First-principles data

[r²SCAN with HSE06 band edges] inverse spinel Zn2SnO4 (Imma), dysprosium substituting for zinc (DyZn), at (0, 0.25, 0.64) on a 4e lattice site (remark: further charges may be stable; 4f levels left out): (+/0) level relative to the valence band maximum = 2.79 eV, (+/0) level's depth below the conduction band minimum = 0.03 eV
[r²SCAN with HSE06 band edges] BaZnPF (P4/nmm), oxygen substituting for fluorine (OF): (0/-) level relative to the valence band maximum = 0.05 eV, (0/-) level's depth below the conduction band minimum = 1.18 eV
[DD-RSH-CAM] Lu2Si2O7 (C2/m), P on Si's site: (+/-) level relative to the valence band maximum = 7.09 eV, (+/-) level's depth below the conduction band minimum = 1.45 eV
[r2SCAN] polar orthorhombic HfO2 (Pca2_1), nitrogen-silicon pair (NO–SiHf) (remark: some electrons of N_O–Si_Hf(-2) may be the host's own): (-/2-) level relative to the valence band maximum = 4.46 eV
[DD-RSH-CAM] α′-Ga2S3 (Cc), tin substituting for gallium (SnGa), 4a site at (0, 0.07, 0): (+/0) level relative to the valence band maximum = 2.24 eV, (+/0) level's depth below the conduction band minimum = 1.29 eV, (0/-) level relative to the valence band maximum = 2.33 eV, (0/-) level's depth below the conduction band minimum = 1.19 eV
[r²SCAN with HSE06 band edges] Y3CuGeS7 (P6_3), fluorine substituting for sulfur (FS), 6c lattice site at (0.1, 0.26, 0.55) in reduced coordinates (remark: further charges may be stable): (+/-) level relative to the valence band maximum = 2.25 eV, (+/-) level's depth below the conduction band minimum = 0.61 eV
[r²SCAN with HSE06 band edges] KHfS2F (P2_1/m), potassium monovacancy (VK) (remark: further charges may be stable): (0/-) level relative to the valence band maximum = 0.70 eV, (0/-) level's depth below the conduction band minimum = 2.04 eV
[r²SCAN with HSE06 band edges] Bi2Mo3O12 (P21/c), interstitial Mo (remark: further charges may be stable): (6+/5+) level relative to the valence band maximum = 1.46 eV, (6+/5+) level's depth below the conduction band minimum = 2.22 eV, (5+/3+) level relative to the valence band maximum = 2.30 eV, (5+/3+) level's depth below the conduction band minimum = 1.39 eV, (3+/2+) level relative to the valence band maximum = 2.58 eV, (3+/2+) level's depth below the conduction band minimum = 1.10 eV
[DD-RSH-CAM] monoclinic LaTaO4, hydrogen in an interstitial position (H_i): (+/-) level relative to the valence band maximum = 5.03 eV, (+/-) level's depth below the conduction band minimum = 1.15 eV
[HSE06] TmMoO4F (C2/m), native oxygen interstitial (O_i) (remark: 4f levels left out): (2+/+) level relative to the valence band maximum = 0.51 eV, (2+/+) level's depth below the conduction band minimum = 4.71 eV, (+/0) level relative to the valence band maximum = 1.27 eV, (+/0) level's depth below the conduction band minimum = 3.95 eV, (0/2-) level relative to the valence band maximum = 3.21 eV, (0/2-) level's depth below the conduction band minimum = 2.01 eV
[HSE06] takedaite (Ca3(BO3)2), fluorine substituting for oxygen (FO) (remark: further charges may be stable): (+/-) level relative to the valence band maximum = 4.57 eV, (+/-) level's depth below the conduction band minimum = 2.18 eV
[HSE06] YZn3N3 (P6_3/mmc), magnesium substituting for yttrium (MgY): (0/-) level relative to the valence band maximum = 0.03 eV, (0/-) level's depth below the conduction band minimum = 1.82 eV